Simulation summary

hybrid DFT (HSE06) gives BeMg4SSe4 (R3m) a unit cell volume (hexagonal axes, 30 atoms) of 711.0 Å³. PET-OMAD-S (machine-learned potential) gives rhombohedral Ge4 Pb3 Si1 (R3m) a unit cell volume (hexagonal axes, 24 atoms) of 657.3 Å³ and a volume per atom of 27.39 Å³. rVV10 predicts that monoclinic As1 Se2 (C2/m) has a volume of the conventional unit cell (12 atoms) of 317.9 Å³ and a volume per atom of 26.50 Å³. DFT (PBEsol) gives tetragonal Ca1 Pd2 Si2 (I4/mmm) a cell volume V (10 atoms) of 170.7 Å³.